Simulation summary

| formula | space group | method | result |
|---|---|---|---|
| monoclinic La3RhGa | C2/m | DFT (r2SCAN) | La 5d PDOS at E_F (states/eV/La atom) 0.79; La 4f PDOS at E_F (states/eV/La atom) 0.10; Rh 4d PDOS at E_F (states/eV/Rh atom) 0.20; Ga 4s PDOS at E_F (states/eV/Ga atom) 0.039; Ga 4p PDOS at E_F (states/eV/Ga atom) 0.36 |
| tetragonal Sc3Bi2 | P4/m | r²SCAN+rVV10 | Sc 3d PDOS at E_F (states/eV/Sc atom) 1.06; Bi 6s PDOS at E_F (states/eV/Bi atom) 0.005; Bi 6p PDOS at E_F (states/eV/Bi atom) 0.077 |